Be₃MoN₄ (space group Pmn2₁) by r2SCANh -> total spin moment 0.00 μB per formula unit